DFT results

Ag2F8Mg3 (C2/m) by HSE06 => calculated Eg 4.56 eV
Ge3La4Ni (Pmm2) by r2SCAN => Bader volume averaged over La sites 25.7 Å3, Bader volume averaged over Ni sites 23.2 Å3, Bader volume averaged over Ge sites 28.0 Å3
chalcopyrite BeSiN2 (I-42d) by r2SCAN => frequency ω of the strongest infrared-active mode 769 cm-1, highest infrared intensity among the vibrational modes 1235 km/mol, total infrared absorption intensity 4477 km/mol, highest longitudinal-optic (LO) polar mode frequency 1101 cm-1
triclinic CaGe2O5(010)/tetragonal CuGaSe2(101) interface by r2SCAN+rVV10 => separation work 0.585 J/m^2, d_min (film–substrate) 1.89 Å, potential step due to the interface dipole -0.850 eV
melt-quenched amorphous Al0.57Si0.25Mg0.18Ox by r2SCAN+rVV10 (remark: a learned potential made the glass; this method failed its lab check; its conductivities tend to be low) => thermal conductivity at 100 K from Allen-Feldman theory 0.533 W m-1 K-1, thermal conductivity at 150 K from Allen-Feldman theory 0.819 W m-1 K-1, thermal conductivity at 200 K from Allen-Feldman theory 1.03 W m-1 K-1, thermal conductivity at 250 K from Allen-Feldman theory 1.18 W m-1 K-1, thermal conductivity at 400 K from Allen-Feldman theory 1.43 W m-1 K-1, thermal conductivity at 500 K from Allen-Feldman theory 1.51 W m-1 K-1
Pd5Ga (C2/m) by r2SCAN => L* 83, a* coordinate in CIELAB color space 1, colour coordinate b* 4, chroma C* 4
Ba3O9PaTi2 (P-3m1) by r2SCAN => Ti-site Vzz -0.13 ×10²¹ V/m², EFG asymmetry parameter η at the Ti site 0.00, unsigned quadrupole coupling constant (QCC) of Ti 0.749 MHz, highest ν_NQR(Ti) 0.160 MHz
Ca3Hf4O12Sr (Pm) by r2SCAN => shear modulus 99.1 GPa, elastic modulus 249 GPa, Poisson coefficient 0.25, crystal density 7.14 g/cm3, incompressibility K 168 GPa, universal anisotropy index (5G_V/GR + KV/KR − 6) 0.06
Cu4In2Sn (R-3m), at 6 GPa by r2SCAN => a-axis length 3.075 Å, length of lattice vector c 41.63 Å, crystal density 8.804 g/cm3, avg. NN distance rNN 2.621 Å, shortest bond length from Cu to its first coordination sphere 2.426 Å, d_max from Cu to its first coordination shell 2.711 Å
PdZrF6 (R-3) by LDA => density of states within about 0.2 eV of the Fermi energy 0.881 states/eV per atom
Pt3Sb4Zr3 (I-43d) by r2SCAN shifted to the HSE06 gap => absorption coefficient at 589 nm from direct transitions 64 per μm, ideal solar cell efficiency η (thickness L = 0.5 μm, direct absorption) 24.7 %
AsCu3S3Se (Cm), -0.75% biaxial strain in the (010) plane by r2SCAN => d_max from S to its first coordination shell 2.296 Å, lattice strain Δd/d0 of the (010) planes 0.638 %
In2S5 (Cc) by r2SCAN+SOC => intrinsic Seebeck coefficient along the direction of highest electrical conductivity at 900 K -577 uV/K, thermopower S at 900 K (undoped, direction of second-highest electrical conductivity) -738 uV/K, Seebeck coefficient S of the undoped material at 900 K along the principal axis of lowest conductivity -467 uV/K
Al4Zr5(0001) surface (P63/mcm), outermost layer a half layer of Zr2Al, subsurface Zr3Al3 by r2SCAN => directionally averaged tensile surface stress 1.5 N/m
Ba3N3Ru (Cmcm), 99Ru Mössbauer spectrum by r2SCAN => Ru IS vs. Ru metal 0.28 mm/s, quadrupole coupling eQV_zz at the Ru site -0.32 mm/s, Ru-site Vzz -4.11 ×10²¹ V/m², EFG asymmetry parameter η at the Ru site 0.40
Dy5Sb3 (P63/mcm) by r2SCAN+rVV10 (remark: 4f levels left out) => Fermi-level DOS including spin-orbit effects 0.68 per eV per atom
K2Bi2SnS6 (C2/m) by r2SCAN+rVV10 shifted to the HSE06 gap => calculated E_onset − Eg 0.40 eV, photon energy at which the direct absorption coefficient reaches 10 μm⁻¹ 3.28 eV, absorption coefficient at 589 nm from direct transitions 0.00 per μm, ideal solar cell efficiency η (thickness L = 0.5 μm, direct absorption) 10.9 %
CsCl-type AuCs (Pm-3m), n-type carriers by HSE06+SOC => peak relaxation-time-normalized power factor at 300 K 7.5 ×10¹⁰ W/(m K² s), peak relaxation-time-normalized power factor at 600 K 21 ×10¹⁰ W/(m K² s), peak relaxation-time-normalized power factor at 900 K 39 ×10¹⁰ W/(m K² s)
CaF6Se (R-3) by HSE06 => calculated Eg 5.98 eV
CuSn2 (Pnma) by r2SCAN => heat of formation 0.12 eV per atom
Ac2InO7Sb (Imma), 121Sb Mössbauer spectrum by r2SCAN => Sb IS vs. InSb 7.50 mm/s, quadrupole coupling eQV_zz at the Sb site -5.68 mm/s, Sb-site Vzz 13.0 ×10²¹ V/m², EFG asymmetry parameter η at the Sb site 0.20
In3La (I4/mmm) by r2SCAN => crystal density 7.227 g/cm3, avg. NN distance rNN 3.311 Å, a-axis length 4.683 Å, length of lattice vector c 10.13 Å, mean La-site bond distance (CN = 12) 3.403 Å
defect chalcopyrite Ga2HgTe4 (I-4), holes by HSE06+SOC => thermopower at 600 K for a doping level of 1e+18 cm⁻³ 504 uV/K, thermopower at 600 K for a doping level of 1e+19 cm⁻³ 317 uV/K, thermopower at 600 K for a doping level of 1e+20 cm⁻³ 174 uV/K, thermopower at 600 K for a doping level of 1e+21 cm⁻³ 70 uV/K
BaCaN4Ti2 (P4mm) by r2SCAN => calculated dE_g^dir/d ln V 1.03 eV, incompressibility K 117 GPa
BHf2Te (R-3m) by r2SCAN => L* 67, a* coordinate in CIELAB color space 5, colour coordinate b* -3, chroma C* 6
ScSn (Cmcm), wavelength: 633, thickness: 10 by r2SCAN => b* value -4, C* value in CIELAB colour space 6, flat-surface absorptance averaged over the solar spectrum 51 %, luminous transmittance in daylight (10 nm film) 33 %, width of the spectral range with hyperbolic behavior 0.00 eV, reflectivity difference ΔR between polarisations at λ = 633 nm 7 points
Ag2GaZn9 (P4/mmm) by r2SCAN => ε″ (interband, 0.5 eV) 157, ε″ (interband, 0.75 eV) 93, ε″ (interband, 1 eV) 53, ε″ (interband, 1.25 eV) 31, ε″ (interband, 1.5 eV) 19, ε″ (interband, 2 eV) 9.2
Ag5Ba2Sn3 (Ibam) by r2SCAN => atomic volume 26.3 Å^3/atom
Li2O9S2V (I4cm) by r2SCAN+U => net magnetization 0.00 μB per atom
Nb3Ni2 (I4/mmm), on the lattice of Nb3Pd2 by HSE06 => density of states within about 0.2 eV of the Fermi energy 0.769 states/eV per atom
BaBiHZn (P3m1) by LAK => atomic volume 26.4 Å^3/atom
BaCuCmTe3 (Cmcm) by r2SCAN+rVV10 => energy above the convex hull 0.0 meV per atom, cohesion energy 4.42 eV per atom, crystal density 7.28 g/cm3, total magnetization 0.00 μB per formula unit, formation energy with SOC -1.405 eV per atom